* Ti$_2$NbMoSi$_4$ (Pmm2, orthorhombic): vdW-DF-cx unit-cell volume 119.2 Å³, number of formula units Z 1, volume per atom 14.90 Å³
* SbSeCl (P3m1, trigonal): DFT (LDA) volume of the conventional unit cell 78.39 Å³, number of atoms in the cell 3